DFT results

We ran r2SCAN on Au4ZnGa (Cmc21) and found that its interband part of Im ε(ω) at a photon energy of 0.5 eV is 97, its interband part of Im ε(ω) at a photon energy of 0.75 eV is 73, its interband part of Im ε(ω) at a photon energy of 1 eV is 64, its interband part of Im ε(ω) at a photon energy of 1.25 eV is 49, its interband part of Im ε(ω) at a photon energy of 1.5 eV is 36 and its interband part of Im ε(ω) at a photon energy of 2 eV is 19.